First-principles data

According to DFT-HSE06, Mg₂Si₃Te₆S₂ (Fmm2) has a calculated energy band gap of 1.8 eV.